formula  space group  experiment  method  result
K2Pd(NO3)4  P21/c  -  r²SCAN  ΔE_hull 0.0 meV per atom; cohesion energy 3.83 eV/atom; density 2.44 g/cm^3
potassium dihydrogen arsenate (KH₂AsO₄)  I4̄2d  density 2.867 g/cm³ (specific gravity)  r²SCAN  ΔE_hull 11 meV per atom; cohesion energy 3.93 eV/atom; density 2.92 g/cm^3
HgSe2·2NH3  P-1  -  r2SCAN+rVV10  ΔE_hull 55 meV per atom; cohesion energy 2.97 eV/atom; density 4.51 g/cm^3; spin-orbit-corrected formation energy per atom -0.262 eV/atom
francium gold neptunium telluride (FrAuNpTe₃)  Cmcm  -  r2SCAN+rVV10  ΔE_hull 0.0 meV per atom; density 8.03 g/cm^3; spin-orbit-corrected formation energy per atom -0.980 eV/atom
lead fluoride (PbF₂)  Fm3̄m  density 7.76 g/cm³ (fluorite, single crystal, 298 K, X-ray density), formation enthalpy -161.6 kcal/mol, or -2.336 eV/atom (β, 298 K); PbF2 (phase not stated): cohesive energy 3.51 eV per atom (heats of formation)  r²SCAN  ΔE_hull 0.0 meV per atom; cohesion energy 4.08 eV/atom; density 7.84 g/cm^3; spin-orbit-corrected formation energy per atom -2.428 eV/atom
potassium calcium protactinium sulfide (K₃Ca₂PaS₆)  C2/m  -  r2SCAN+rVV10  ΔE_hull 0.0 meV per atom; cohesion energy 4.73 eV/atom; density 3.29 g/cm^3; spin-orbit-corrected formation energy per atom -2.028 eV/atom
Ba₆Sb₂AsBr₃  C2/m  -  r2SCAN+rVV10  ΔE_hull 23 meV per atom; cohesion energy 4.03 eV/atom; density 4.73 g/cm^3; spin-orbit-corrected formation energy per atom -1.822 eV/atom
C₉H₁₀N₄O₄  P1̄  -  r2SCAN+rVV10  ΔE_hull 462 meV per atom; cohesion energy 4.66 eV/atom; density 1.59 g/cm^3
magnesium manganese niobium oxide (Mg₂MnNbO₆)  P1  -  r2SCAN+U  ΔE_hull 48 meV per atom; density 4.58 g/cm^3
InS  Pnnm  density 5.2 g/cm³ (orthorhombic, 298 K)  r²SCAN  ΔE_hull 0.0 meV per atom; cohesion energy 3.38 eV/atom; density 4.91 g/cm^3
Cs₄SbBr  C2/c  -  r2SCAN+rVV10  ΔE_hull 66 meV per atom; cohesion energy 2.24 eV/atom; density 3.96 g/cm^3; spin-orbit-corrected formation energy per atom -1.008 eV/atom
Cs₂UI₄Cl₂  C2/m  -  r2SCAN+U  ΔE_hull 8 meV per atom; density 4.56 g/cm^3